Calculated properties

Crystal; Space group; Functional; Volume of the conventional unit cell (24 atoms) [Å³]
Mg2Ag7ZnSb2; Cmmm; r²SCAN; 462.5